Calculated properties

At the PBE force theorem level, zinc-blende CoO (F-43m) (transition: Néel) shows a θ_CW (magnetic force theorem) of -592 K, a force-theorem magnon bandwidth of 131 meV and a magnon velocity from the magnetic force theorem of 40.9 km/s. Experimentally, CoO (MgO type, Fm-3m) has a Curie-Weiss temperature of -330 K.

According to PBE force theorem, MnTcO3 (R3c) (transition: Néel) has a θ_CW (magnetic force theorem) of -724 K, a force-theorem magnon bandwidth of 253 meV and a magnon velocity from the magnetic force theorem of 21.5 km/s.